Task: estimate the r2SCAN meta-GGA result for Tl2MoO6 [I41/a].
Answer: net magnetization 0.00 Bohr magnetons per atom

Q: What does DFT-LDA give for YLuTi$_2$O$_6$ [P$\bar{3}$m1]?
A: The net magnetization is 0.00 Bohr magnetons per atom.

Q: What does r2SCAN+rVV10 give for Na2Cu2Si4O11·2H2O [P-1]?
A: The net magnetization is 0.00 Bohr magnetons per atom.

Task: estimate the r2SCAN+rVV10 result for Ca$_3$Ga$_2$Si$_3$O$_{12}$ garnet.
Answer: net magnetization 0.00 Bohr magnetons per atom

Q: What does r2SCAN+U give for TiVMo$_2$O$_6$ [R3]?
A: The net magnetization is 0.30 Bohr magnetons per atom.

Task: estimate the r2SCAN+rVV10 result for Sr2PdHg [Fm-3m].
Answer: net magnetization 0.00 Bohr magnetons per atom

Task: estimate the r2SCAN+U result for CeCr$_4$Am$_3$O$_{12}$ [Pm].
Answer: net magnetization 0.95 Bohr magnetons per atom

Task: estimate the r2SCAN meta-GGA result for V4WS8 [P63/mmc].
Answer: net magnetization 0.15 Bohr magnetons per atom

Task: estimate the r2SCAN+U result for beta-copper niobate.
Answer: net magnetization 0.00 Bohr magnetons per atom

Q: What does r2SCAN meta-GGA give for Y$_3$Ni$_6$N [Pm$\bar{3}$m]?
A: The net magnetization is 0.17 Bohr magnetons per atom.

Task: estimate the r2SCAN meta-GGA result for FeCr$_2$Te$_4$ [C2/m].
Answer: net magnetization 1.40 Bohr magnetons per atom

Q: What does r2SCAN meta-GGA give for Cd4Nb2O9 [P3c1]?
A: The net magnetization is 0.00 Bohr magnetons per atom.

Q: What does r2SCAN meta-GGA give for ScMn6Ge6 [P6/mmm]?
A: The net magnetization is 0.00 Bohr magnetons per atom.

Q: What does r2SCAN+rVV10 give for dihafnium nitride [Pnnm]?
A: The net magnetization is 0.00 Bohr magnetons per atom.

Q: What does r2SCAN meta-GGA give for Ta$_2$MnFeIr$_2$Zn$_2$ [P$\bar{4}$m2]?
A: The net magnetization is 0.19 Bohr magnetons per atom.

Task: estimate the r2SCAN meta-GGA result for MnAl$_2$PbO$_6$ [R3] (remark: not the ground state).
Answer: net magnetization 0.30 Bohr magnetons per atom

Q: What does r2SCAN+U give for SrLa$_2$Co$_3$O$_9$ [P$\bar{1}$]?
A: The net magnetization is 0.47 Bohr magnetons per atom.

Q: What does r2SCAN meta-GGA give for L21 ScCo$_2$Ge?
A: The net magnetization is 0.00 Bohr magnetons per atom.

Task: estimate the r2SCAN meta-GGA result for the (10$\bar{1}$1) surface of Mn$_3$Sn$_2$ [R$\bar{3}$m] (film thickness 8.9 Å) (remark: not the ground state).
Answer: net magnetization 2.26 Bohr magnetons per atom

Q: What does r2SCAN+rVV10 give for Pb$_8$Sn$_7$IrTe$_{16}$ [Cm]?
A: The net magnetization is 0.00 Bohr magnetons per atom.

Q: What does r2SCAN meta-GGA give for Li$_2$CoMnV$_2$(BO$_3$)$_4$ [P2]?
A: The net magnetization is 0.00 Bohr magnetons per atom.

Q: What does r2SCAN meta-GGA give for HfTa$_5$Ni$_6$Al$_6$ [Cm] (remark: the magnetic order is undecided)?
A: The net magnetization is 0.16 Bohr magnetons per atom.

Q: What does r2SCAN meta-GGA give for K$_3$AsO$_4$ [I$\bar{4}$2m]?
A: The net magnetization is 0.00 Bohr magnetons per atom.

Q: What does r2SCAN+rVV10 give for Fe2AlSb [R-3m] (remark: the magnetic order is undecided)?
A: The net magnetization is 1.21 Bohr magnetons per atom.